First-principles data

hexagonal CaGa$_{2}$As$_{2}$ in P6$_{3}$/mmc, no. 194, C$_{As}$ / r2SCAN with HSE06 band edges / transition level above valence band (0/-1): 0.01 eV / transition level below conduction band (0/-1): 0.47 eV
monoclinic Sr$_{2}$AlGeP in P2$_{1}$/m, no. 11, Va$_{Al}$ / HSE06 / transition level above valence band (+1/0): 0.67 eV / transition level below conduction band (+1/0): 0.02 eV
Ag2MgGeS4 in I-4, Al on Ge's site / r2SCAN with HSE06 band edges / transition level above valence band (0/-1): 0.25 eV / transition level below conduction band (0/-1): 2.18 eV
rhombohedral CdAlAsSe in R3m, no. 160, As$_{Se}$ / HSE06 (remark: further charges may be stable) / transition level above valence band (0/-1): 0.59 eV / transition level below conduction band (0/-1): 1.42 eV
monoclinic silver tellurite in P2$_{1}$/c, no. 14, Ag$_{Te}$ / r2SCAN with HSE06 band edges / transition level above valence band (-2/-3): 1.81 eV / transition level below conduction band (-2/-3): 1.31 eV
tetragonal ordered MgSn$_{0.5}$Ge$_{0.5}$P$_{2}$ in I$\bar{4}$, no. 82, vanadium at the Sn position / HSE06 / transition level above valence band (+1/0): 0.04 eV / transition level below conduction band (+1/0): 2.24 eV / transition level above valence band (0/-1): 0.86 eV / transition level below conduction band (0/-1): 1.41 eV
triclinic CaZrGeO$_{5}$ in P$\bar{1}$, no. 2, La$_{Ca}$ / r2SCAN with HSE06 band edges / transition level above valence band (+1/-1): 4.76 eV / transition level below conduction band (+1/-1): 0.90 eV
L-SbOF in Pnma, interstitial F / r2SCAN+rVV10 with HSE06 band edges / transition level above valence band (+1/-1): 1.23 eV / transition level below conduction band (+1/-1): 2.95 eV
sinoite (disilicon dinitride oxide), (C$_{N}$ + N$_{O}$) complex / r2SCAN / transition level above valence band (+2/+1): -0.56 eV / transition level above valence band (+1/0): 0.20 eV / transition level above valence band (0/-1): 1.43 eV / transition level above valence band (-1/-2): 2.85 eV
orthorhombic beryllium silicon nitride in Pna2$_{1}$, no. 33, Si$_{i}$ / HSE06 / transition level above valence band (0/-1): 5.30 eV / transition level below conduction band (0/-1): 1.20 eV
BaSi7N10 in Pc, K on Ba's site / DD-RSH-CAM (remark: further charges may be stable) / transition level above valence band (0/-1): 1.46 eV / transition level below conduction band (0/-1): 4.84 eV
Mg6SeS5 in C2/m, interstitial Se / HSE06 (remark: further charges may be stable) / transition level above valence band (+2/0): 0.50 eV / transition level below conduction band (+2/0): 3.03 eV
tetragonal Rb$_{5}$LiO$_{2}$Te in P4/mmm, no. 123, O$_{Te}$ / HSE06 / transition level above valence band (+1/0): 0.46 eV / transition level below conduction band (+1/0): 1.49 eV
B1 magnesium oxide, (B$_{Mg}$ + Ga$_{Mg}$) complex / r2SCAN (remark: B_Mg–Ga_Mg(-2) has rearranged away from the named sites) / transition level above valence band (0/-2): 5.01 eV
orthorhombic La$_{4}$Bi$_{2}$S$_{9}$ in Pnma, no. 62, H$_{i}$ / HSE06 / transition level above valence band (+1/-1): 1.03 eV / transition level below conduction band (+1/-1): 0.68 eV
δ-germanium disulfide, S$_{i}$ / r2SCAN+rVV10 with HSE06 band edges (remark: further charges may be stable) / transition level above valence band (+2/+1): 0.57 eV / transition level below conduction band (+2/+1): 2.79 eV / transition level above valence band (+1/0): 0.59 eV / transition level below conduction band (+1/0): 2.77 eV / transition level above valence band (0/-2): 3.16 eV / transition level below conduction band (0/-2): 0.20 eV
rutile hafnium oxide in P4$_{2}$/mnm, no. 136, Ta$_{Hf}$ / HSE06 / transition level above valence band (+1/0): 4.37 eV / transition level below conduction band (+1/0): 1.26 eV / transition level above valence band (0/-1): 5.14 eV / transition level below conduction band (0/-1): 0.49 eV / transition level above valence band (-1/-2): 5.24 eV / transition level below conduction band (-1/-2): 0.40 eV
orthorhombic KCu$_{2}$NbSe$_{4}$ in Ama2, no. 40, Va$_{K}$ / r2SCAN+rVV10 with HSE06 band edges / transition level above valence band (0/-1): 0.13 eV / transition level below conduction band (0/-1): 2.08 eV
tetragonal BaZnAsF in P4/nmm, no. 129, O$_{As}$ / HSE06 / transition level above valence band (+1/0): 0.99 eV / transition level below conduction band (+1/0): 0.01 eV
cubic beryllium telluride in F$\bar{4}$3m, no. 216, H$_{i}$ / r2SCAN with HSE06 band edges / transition level above valence band (+1/-1): 0.94 eV / transition level below conduction band (+1/-1): 1.76 eV
amorphous InGaZnO4, Nb on Zn's site, mean over sites / HSE06 (remark: this method failed its lab check; a learned potential made the glass; only 2 of 6 sites gave a value) / transition level above valence band (+3/+2): 3.36 eV
orthorhombic MgSiN2 in Pna21, N vacancy, site 4a at 0.11 0.16 0.42 / HSE06 / transition level above valence band (0/-1): 4.19 eV / transition level below conduction band (0/-1): 1.34 eV / transition level above valence band (-1/-2): 5.52 eV / transition level below conduction band (-1/-2): 0.01 eV
rhombohedral K$_{8}$At$_{5}$Br$_{3}$ in R$\bar{3}$m, no. 166, Va$_{Br}$ / HSE06 (remark: further charges may be stable) / transition level above valence band (+1/0): 3.14 eV / transition level below conduction band (+1/0): 0.88 eV
CuAu-I ordered InGaAs2 in P-4m2, Si on Ga's site / DD-RSH-CAM / transition level above valence band (+1/0): 0.80 eV / transition level below conduction band (+1/0): 0.00 eV